DFT results

| Formula | Symmetry | Theory | Remark | Result |
|---|---|---|---|---|
| intermetallic Sc4InAl | P-6m2 | LAK | - | volume of the conventional unit cell (6 atoms) 137.3 Å³ |
| titanium oxide TiO2 | C2/m | r2SCANh | - | volume of the conventional unit cell 565.9 Å³; number of atoms in the cell 48 |
| RuSbTe4 | P21/c | r2SCAN+rVV10 | - | volume of the conventional unit cell 328.4 Å³; number of formula units Z 2 |
| PbGeSSe | R3m | vdW-DF-cx | - | volume of the conventional unit cell (hexagonal axes, Z = 3) 294.5 Å³; volume per atom 24.54 Å³ |
| C13H9ClF5N | Pc | r2SCAN+rVV10 | - | volume of the conventional unit cell 633.4 Å³; number of formula units Z 2 |
| YCaAsS | R3m | GGA-PBEsol | - | volume of the conventional unit cell (hexagonal axes) 280.3 Å³; number of formula units Z 3; volume per atom 23.36 Å³ |
| BeAl2Te3Se | P1 | B3LYP+SOC | - | volume of the conventional unit cell (Z = 1) 201.1 Å³; volume per atom 28.73 Å³ |
| intermetallic Hf5Co | P4/mmm | BEEF-vdW | - | volume of the conventional unit cell (Z = 1) 120.6 Å³ |
| chromium palladium telluride Cr2PdTe6 | P-31m | rVV10 | - | volume of the conventional unit cell (Z = 1) 240.0 Å³ |
| kesterite-type ZnCu2GeS4 | - | r²SCAN | - | volume of the conventional unit cell 296.5 Å³; number of formula units Z 2 |
| Sc2H2ClBr3 | P3m1 | r2SCAN+D3(BJ) | - | volume of the conventional unit cell (Z = 1) 149.0 Å³ |
| Ruddlesden–Popper NiK2F4 | - | r²SCAN | - | volume of the conventional unit cell 208.4 Å³; number of atoms in the cell 14; volume per atom 14.88 Å³ |
| KAlF4 | Amm2 | r²SCAN | - | volume of the conventional unit cell (12 atoms) 165.8 Å³ |
| barium sulfide Ba3S | Cmme | GGA-PBEsol | - | volume of the conventional unit cell (Z = 4) 674.0 Å³ |
| ZrHfBiLiO6 | I-4 | SevenNet-l3i5 (machine-learned potential) | - | volume of the conventional unit cell (20 atoms) 269.9 Å³ |
| BiCsSTe | R3m | Hartree-Fock | - | volume of the conventional unit cell (hexagonal axes, Z = 3) 466.0 Å³ |
| intermetallic Co2CuAl4 | I4/mmm | PET-OMat-S (machine-learned potential) | - | volume of the conventional unit cell 190.7 Å³; number of atoms in the cell 14 |
| thallium barium tin telluride Tl2BaSn2Te4 | C2/m | MACE-MPA-0 (machine-learned potential) | - | volume of the conventional unit cell 687.5 Å³; number of atoms in the cell 18; volume per atom 38.19 Å³ |
| Ti4Mg2CN | P-3m1 | GGA-PBEsol | - | volume of the conventional unit cell 118.1 Å³; number of formula units Z 1 |
| lanthanum zinc germanide La2Zn6Ge3 | P-62m | GGA-PBEsol | - | volume of the conventional unit cell 205.1 Å³; number of formula units Z 1 |
| intermetallic HfZrFeNi | F-43m | r²SCAN | - | volume of the conventional unit cell (16 atoms) 258.4 Å³; volume per atom 16.15 Å³ |
| Mg6IrZn5 | P2/m | r²SCAN | - | volume of the conventional unit cell 199.9 Å³; number of formula units Z 1 |
| CrS | P63/mmc | DFT-LDA | not the ground state; doubtful: it relaxed to a cell whose proportions differ from the given one's by over 8% | volume of the conventional unit cell (4 atoms) 47.56 Å³ |
| LuYO3 | P3m1 | GGA-PBE | - | volume of the conventional unit cell (Z = 1) 66.12 Å³; volume per atom 13.22 Å³ |
| SmBi3O4Cl4 | P4mm | HSE | - | volume of the conventional unit cell (Z = 1) 226.6 Å³ |
| neodymium nickel arsenide NdNi4As3 | P4/mmm | r²SCAN | - | volume of the conventional unit cell (8 atoms) 122.7 Å³ |
| wolframite-type VInO4 | P2/c | GGA-PBEsol | - | volume of the conventional unit cell 131.7 Å³; number of formula units Z 2 |
| L12 Rh3Ta | - | r2SCAN+D3(BJ) | - | volume of the conventional unit cell (4 atoms) 56.98 Å³ |
| Al4PBi2Sb | Pmm2 | PET-OMat-S (machine-learned potential) | - | volume of the conventional unit cell 232.3 Å³; number of formula units Z 1 |
| NbAgAu3 | Cm | r²SCAN | - | volume of the conventional unit cell (Z = 2) 173.7 Å³; volume per atom 17.37 Å³ |
| TaSi4C5 | Cm | GFN1-xTB (tight binding) | - | volume of the conventional unit cell 236.0 Å³; number of atoms in the cell 20 |
| C15 Laves phase V2Ta | - | GGA-PBE | - | volume of the conventional unit cell 362.3 Å³; number of formula units Z 8 |